- K2RbOI (P4/mmm, #123): r²SCAN+rVV10 energy above the convex hull 16 meV per atom, E_coh per atom 2.81 eV/atom, theoretical density 3.33 g/cc, formation enthalpy with spin-orbit coupling -1.412 eV/atom
- Hf3RhPd2Al3 (P-62m): r2SCAN meta-GGA unscreened Drude plasma frequency ħω_p 3.26 eV, lowest of the three principal unscreened plasma energies 2.43 eV, energy of the lowest-lying plasmon 15.14 eV, localised surface plasmon Q factor (−ε1/ε2) for 633 nm light 0.07, solar-weighted absorptance of an optically thick sample 44 %, luminous transmittance T_lum for a 10 nm thin film 29 %
- film of Ru7B3(10-10) on ScTaO4(010): r²SCAN+rVV10 smallest cross-interface atomic separation 2.06 angstrom, dipole potential step across the interface 0.702 eV
- MnSO3·3H2O (P21/c, #14): r²SCAN+U+rVV10 K/G 2.40, longitudinal elastic wave velocity (vl) 5.54 km/s, sound velocity vT (shear mode) 2.87 km/s, average sound velocity 3.21 km/s, θD 460 K, glass limit of κ_lat 1.5 W m-1 K-1
- Ti4CoCu8Al3 (P4/mmm), +1.6% biaxial strain in the (001) plane: DFT (PBEsol) unit cell dimension a 2.920 angstrom, c lattice constant 24.80 angstrom, theoretical density 6.594 g/cc, mean nearest-neighbour distance 2.545 angstrom, smallest first-neighbour distance of titanium 2.607 angstrom, first-shell Ti bond distance (max.) 3.172 angstrom
- Sn3Pt4YSr2 (P-4m2, #115): r2SCAN meta-GGA energy width ΔE of the hyperbolic window 0.00 eV, average interband contribution to Im(ε) in the 800–2500 nm range 35
- GaLiH4 (Cmcm, #63): r2SCAN meta-GGA a-axis hole mass mh,a 0.81 mₑ, mh* along c 1.3 mₑ, hole effective mass along [010] 1.7 mₑ
- Pd3Ca4 (R-3m, #166): r2SCAN meta-GGA plasma energy 3.23 eV, Fermi velocity vF (rms) 4.81 ×10⁵ m/s, product of resistivity and mean free path 23.4 ×10⁻¹⁶ Ω m², minimum plasma frequency 3.18 eV, highest plasma frequency ωp in any direction 3.25 eV, ρ × λ (best axis) 23.2 ×10⁻¹⁶ Ω m²
- Al11IrLa (C2/m, #12): r2SCAN meta-GGA mean Bader charge on lanthanum atoms 1.28 e, mean Bader charge on iridium atoms -5.11 e, mean Bader charge on aluminum atoms 0.35 e
- MoZrTi2Se8 (P2/m, #10): DFT-LDA net spin moment 0.00 Bohr magnetons per atom
- Ru2ZrO5 (C2/m, #12): r2SCAN meta-GGA volume per atom 11.5 Å³ per atom
- Zn2Ti6C (P4/mmm, #123): PET-MAD-S 1.6 (machine-learned potential) elastic stiffness c44 58.46 GPa, Hill-averaged Poisson ratio 0.304, longitudinal sound velocity vl (polycrystalline) 6.087 km/s, transverse elastic wave velocity in the polycrystal 3.227 km/s, elastic Debye temperature θD 435.3 K
- SnNb4Te (P4mm, #99): r²SCAN+rVV10 net spin moment 0.00 Bohr magnetons per atom
- C11H11N3 (C2, #5): r²SCAN+rVV10 H–N nearest-neighbor distance 1.01 angstrom, C–H nearest-neighbor distance 1.08 angstrom, C–N nearest-neighbor distance 1.29 angstrom
- SnAs4Se7 (P-3m1, #164), hole transport: r²SCAN with spin–orbit coupling (remark: The undoped crystal's own electrons and holes change the coefficient by 10 μV/K or more up to 10¹⁸ per cm³ at 300 K, up to 10¹⁹ at 600 K and up to 10²⁰ at 900 K, and the second set's often at heavier doping and lower temperature too. Those values, of which some even have their sign reversed, hang on the gap, and on giving electrons and holes the same relaxation time. r2SCAN usually makes a gap too narrow. HSE06 gives these bands a gap of 0.42 eV) Seebeck coefficient S at T = 300 K and doping concentration 1e+18 cm⁻³ 552 μV K⁻¹, Seebeck coefficient S at T = 300 K and doping concentration 1e+19 cm⁻³ 366 μV K⁻¹, Seebeck coefficient S at T = 300 K and doping concentration 1e+20 cm⁻³ 171 μV K⁻¹
- FeLaCaO4 (P4/nmm, #129): HSE06 hybrid DFT net spin moment 0.00 Bohr magnetons per atom